Zn(NO3)2 in R-3 | r2SCAN | Zn RMS displacement per axis at 0 K 0.048 Å | N RMS displacement per axis at 0 K 0.054 Å | O RMS displacement per axis at 0 K 0.067 Å
(100) Ca4As2S surface in I-42d, terminated by half a layer of S over 2 Ca, from the bulk band edges | HSE06 | E_vac − E_VBM 3.99 eV